First-principles data

NiLu (space group Pnma, orthorhombic) by DFT-r2SCAN -> Vzz(Lu) -11.5 ×10²¹ V/m², EFG asymmetry parameter η at the Lu site 0.46, magnitude of the Lu quadrupole coupling constant 970 MHz, highest-frequency Lu NQR line 203 MHz, Vzz(Ni) 2.88 ×10²¹ V/m², EFG asymmetry parameter η at the Ni site 0.72
AgAlSnS4 (space group Imma), holes by r2SCAN + SOC (remark: The undoped crystal's own electrons and holes change the coefficient by 10 μV/K or more up to 10¹⁹ per cm³ at 900 K, and the second set's often at heavier doping and lower temperature too. Those values hang on the gap, and on giving electrons and holes the same relaxation time. r2SCAN usually makes a gap too narrow. HSE06 gives these bands a gap of 1.41 eV) -> Seebeck coefficient at room temperature and a carrier concentration of 1e+18 cm⁻³ 681 μV K⁻¹, Seebeck coefficient at room temperature and a carrier concentration of 1e+19 cm⁻³ 482 μV K⁻¹, Seebeck coefficient at room temperature and a carrier concentration of 1e+20 cm⁻³ 286 μV K⁻¹, Seebeck coefficient at room temperature and a carrier concentration of 1e+21 cm⁻³ 102 μV K⁻¹
AlInSc₂N₄ (space group P4mm, tetragonal) by HISS -> calculated band gap 1.80 eV
Tc₇U₄Ge₆(100) (space group Im3̄m, cubic), a half layer of U₄Tc₂ termination above Ge by DFT-r2SCAN -> mean tensile surface stress (τ11 + τ22)/2 1.0 N/m
VAuCu₂Se₄ (space group P4̄2c, tetragonal) by strained cells' stresses (r2SCAN) -> AMSET input longitudinal modulus 65 GPa
double perovskite Ba2ScNbO6 (space group Fm-3m), at 300 K by DFT-r2SCAN -> phonon frequency below which 50% of the heat is carried for a grain size of 100 nm 154 cm⁻¹, phonon frequency below which 90% of the heat is carried for a grain size of 100 nm 314 cm⁻¹
a-Te-Ge-Sb (13 at.% Ge and 9 at.% Sb, balance Te) by r2SCAN+rVV10 (remark: a learned potential made the glass) -> harmonic specific heat at 500 K 0.206 J/g·K, harmonic specific heat at 600 K 0.207 J/g·K
Cu2Ni2AsP (space group P4mm) by DFT-HSE06 -> calculated band gap 0.00 eV
CrNbSi(101̄0) (space group P6̄2m, hexagonal), 5.7 Å thick film by HSEsol -> work function Φ 4.25 eV
a-ITO (Sn:In = 59:41) by r2SCAN+rVV10 (remark: a learned potential made the glass) -> harmonic specific heat at 500 K 0.429 J/g·K, harmonic specific heat at 600 K 0.443 J/g·K
InCl₅ (space group P2/m, monoclinic) by r2SCAN+rVV10 -> closest Cl–Cl contact distance 2.00 Å, nearest-neighbour bond length d(In–Cl) 2.51 Å
LiFeO2 (space group I41/amd) by DFT-PBEsol -> atomic volume 8.1 A^3/atom
FeV₃Hf₂ (space group R3̄m, rhombohedral) by DFT-r2SCAN -> atomic volume 15.4 A^3/atom
KGeICl₂ (space group P2₁/m, monoclinic) by r2SCAN+rVV10 -> calculated direct band gap with SOC 2.33 eV
V2CrMn3 (space group P4/mmm) by r2SCAN + SOC -> orbital moment μL of V for spins parallel to the c axis -0.022 μB, V orbital magnetic moment (spin quantization axis along a) -0.022 μB
PbTaSe2 (space group P-6m2) by DFT-r2SCAN -> Vzz(Pb) 76.1 ×10²¹ V/m², EFG asymmetry parameter η at the Pb site 0.00, Vzz(Ta) -8.82 ×10²¹ V/m², EFG asymmetry parameter η at the Ta site 0.00, magnitude of the Ta quadrupole coupling constant 676 MHz, highest-frequency Ta NQR line 145 MHz
B2 RuTi (space group Pm3̄m, cubic), for T = 300 K by DFT-r2SCAN (remark: metallic, and in good metals electrons carry most of the heat; the lattice part leaves out scattering by electrons, so may be too high) -> κel at room temperature from the Wiedemann–Franz relation 140 W m-1 K-1, lattice thermal conductivity (kL) 74 W m-1 K-1, lattice thermal conductivity without isotope scattering 120 W m-1 K-1, phonon thermal conductivity κph in grains of size 100 nm 44 W m-1 K-1, thermal diffusivity of the lattice 28 mm²/s, CV/V 2.61 MJ/(m³ K), heat-capacity-weighted anharmonic phonon linewidth as a percentage of frequency 0.15
Fr₃O₄At (space group Imm2, orthorhombic) by r2SCAN+rVV10 -> Vzz(At) -62.2 ×10²¹ V/m², EFG asymmetry parameter η at the At site 0.08
Ge2SnS2Te (space group P3m1) by DFT (LDA) -> atomic volume 22.2 A^3/atom
C₁₅H₁₃KN₂OS₂ (space group P1̄, triclinic) by r2SCAN+rVV10 -> electron density-of-states effective mass 8.1 mₑ, effective conduction band density of states (300 K) 5.8e+20 cm⁻³, energy offset of the second conduction band from the first 0.05 eV, mh 16 mₑ, hole density-of-states effective mass 9.3 mₑ, Nv at room temperature 7.1e+20 cm⁻³
NiIrFeTa (space group Pmmm, orthorhombic) by DFT-HSE06 (remark: doubtful: it includes the strain energy of another functional's geometry) -> formation enthalpy -0.37 eV/atom
Ag3Te2 (space group P4mm) by r2SCAN+rVV10 -> nearest-neighbour bond length d(Ag–Te) 2.80 Å
Co₇O₁₂As₂ (space group Imma, orthorhombic), for T = 600 K by r2SCAN+U -> ω at 50% κph accumulation 63 cm⁻¹, ω at 90% κph accumulation 120 cm⁻¹
DyIrSi3 (space group I4mm), holes by r2SCAN + SOC (remark: The undoped crystal's own electrons and holes change the coefficient by 10 μV/K or more up to 10²¹ per cm³ at 300 K, up to 10²¹ at 600 K and up to 10²¹ at 900 K, and the second set's often at heavier doping and lower temperature too. Those values hang on the overlap, and on giving electrons and holes the same relaxation time. In the DFT code and without spin-orbit coupling, HSE06 gives these bands no gap) -> Seebeck coefficient at room temperature and a carrier concentration of 1e+18 cm⁻³ 2 μV K⁻¹, Seebeck coefficient at room temperature and a carrier concentration of 1e+19 cm⁻³ 2 μV K⁻¹, Seebeck coefficient at room temperature and a carrier concentration of 1e+20 cm⁻³ 2 μV K⁻¹, Seebeck coefficient at room temperature and a carrier concentration of 1e+21 cm⁻³ 3 μV K⁻¹